{"formula": "triclinic SrAg₂As₂O₇", "sg": "P1", "xc": "DFT (r2SCAN)", "cell volume (12 atoms) [Å³]": 178.8}
{"formula": "NaN3", "sg": "C2/m", "xc": "TM", "cell volume V [Å³]": 107.2, "number of formula units Z": 2}
{"formula": "tetragonal La₄Ni₂Zn₂BC", "sg": "I4/mmm", "xc": "DFT (r2SCAN)", "conventional cell volume [Å³]": 435.5, "number of atoms in the cell": 20}
{"formula": "tetragonal Li₂TlAlTe₄", "sg": "I4̄", "xc": "r2SCAN+rVV10", "conventional cell volume [Å³]": 505.9, "number of atoms in the cell": 16}
{"formula": "orthorhombic Na₄TiP₂O₉", "sg": "Cmme", "xc": "PET-OMAD-S (machine-learned potential)", "cell volume V [Å³]": 835.1, "number of atoms in the cell": 64}
{"formula": "orthorhombic Zr₃FeB₇", "sg": "Cmcm", "xc": "DFT (r2SCAN)", "unit cell volume [Å³]": 440.0, "number of atoms in the cell": 44}
{"formula": "orthorhombic Pd₅ZnAl₂", "sg": "Pbam", "xc": "r2SCAN+rVV10", "volume of the unit cell (Z = 2) [Å³]": 225.3}
{"formula": "rhombohedral KBiTe₂", "sg": "R3̄m", "xc": "DFT-PBEsol", "volume of the conventional unit cell (hexagonal axes) [Å³]": 432.1, "number of formula units Z": 3, "volume per atom [Å³]": 36.01}
{"formula": "monoclinic Pb₂CaMoO₆", "sg": "C2/m", "xc": "DFT-PBEsol", "unit cell volume [Å³]": 278.4, "number of formula units Z": 2}
{"formula": "cubic LuH₂", "xc": "optB86b-vdW", "volume of the conventional unit cell (12 atoms) [Å³]": 124.2}
{"formula": "rhombohedral TiMoN₂", "sg": "R3̄m", "xc": "DFT-PBE", "conventional cell volume (hexagonal axes, Z = 3) [Å³]": 118.1, "volume per atom [Å³]": 9.840}
{"formula": "cubic BaSiBr₆", "sg": "Fm3̄m", "xc": "DFT (r2SCAN)", "unit-cell volume [Å³]": 1392, "number of formula units Z": 4}
{"formula": "MnPd2Bi", "sg": "Pmma", "xc": "DFT-PBE", "volume of the conventional unit cell (16 atoms) [Å³]": 288.5, "volume per atom [Å³]": 18.03}
{"formula": "orthorhombic CaWO₄", "sg": "Cmc2₁", "xc": "DFT (r2SCAN)", "unit-cell volume [Å³]": 308.4, "number of formula units Z": 4, "volume per atom [Å³]": 12.85}
{"formula": "Ba3ZrSn2O9", "sg": "P4/mmm", "xc": "SevenNet-0 (machine-learned potential)", "cell volume [Å³]": 224.1, "number of formula units Z": 1}
{"formula": "Mg3CdZn2O6", "sg": "P3m1", "xc": "DFT-PBEsol", "cell volume V [Å³]": 150.0, "number of atoms in the cell": 12}
{"formula": "trigonal Hf₃AuZn₂", "sg": "P3̄m1", "xc": "SevenNet-l3i5 (machine-learned potential)", "unit cell volume (Z = 1) [Å³]": 113.3, "volume per atom [Å³]": 18.88}
{"formula": "Mg5Pb", "sg": "R32", "xc": "DFT (r2SCAN)", "unit cell volume (hexagonal axes) [Å³]": 420.2, "number of atoms in the cell": 18}
{"formula": "orthorhombic FeGeO", "sg": "Amm2", "xc": "DFT (r2SCAN)", "volume of the conventional unit cell [Å³]": 157.6, "number of formula units Z": 4, "volume per atom [Å³]": 13.13}
{"formula": "rhombohedral Nb₂CSe₂", "sg": "R3̄m", "xc": "rev-vdW-DF2", "unit cell volume (hexagonal axes, Z = 3) [Å³]": 263.3}
{"formula": "hexagonal CaC₂", "sg": "P6₃/mmc", "xc": "HSE06+D3", "unit cell volume (Z = 2) [Å³]": 112.3}
{"formula": "trigonal NaYV₃O₈", "sg": "P3m1", "xc": "PBE+U", "conventional cell volume [Å³]": 158.1, "number of atoms in the cell": 13}
{"formula": "CdHgZn2Te4", "sg": "I-4", "xc": "PET-OMat-S (machine-learned potential)", "unit cell volume (16 atoms) [Å³]": 525.7}
{"formula": "rhombohedral PbSnP₂", "sg": "R3m", "xc": "PBE+D3", "unit-cell volume (hexagonal axes) [Å³]": 382.4, "number of formula units Z": 3, "volume per atom [Å³]": 31.87}
{"formula": "CoNb", "sg": "P4/mmm", "xc": "DFT-PBEsol", "unit cell volume [Å³]": 27.18, "number of formula units Z": 1}
{"formula": "Zr4SiO10", "sg": "R-3m", "xc": "SevenNet-l3i5 (machine-learned potential)", "cell volume V (hexagonal axes, 45 atoms) [Å³]": 483.1}
{"formula": "corundum-type Mg₄Ta₂O₉", "xc": "DFT (r2SCAN)", "conventional cell volume (30 atoms) [Å³]": 321.9}
{"formula": "CoAs", "sg": "Pnma", "xc": "DFT (r2SCAN)", "volume of the conventional unit cell [Å³]": 105.7, "number of formula units Z": 4}
{"formula": "tetragonal LiNiFeF₆", "sg": "P4₂nm", "xc": "DFT-PBE", "conventional cell volume [Å³]": 203.9, "number of atoms in the cell": 18}
{"formula": "orthorhombic ErCoAlGa", "sg": "Cmc2₁", "xc": "PET-OMat-S (machine-learned potential)", "unit cell volume [Å³]": 274.4, "number of atoms in the cell": 16}
{"formula": "CaAs2O6", "sg": "P-31m", "xc": "r2SCAN+rVV10", "unit cell volume [Å³]": 102.3, "number of atoms in the cell": 9, "volume per atom [Å³]": 11.37}
{"formula": "monoclinic CoTa₂S₆", "sg": "Pm", "xc": "r2SCAN+rVV10", "unit-cell volume [Å³]": 676.8, "number of formula units Z": 4}